Calculated properties

The (103) surface of Mn2FeAl3 (P4/mmm) was studied in r2SCAN (remark: on (103), N next to Mn, H to Al and Mn), where its DFT-r2SCAN energy of side-by-side NH3 dissociation products equals -0.85 eV.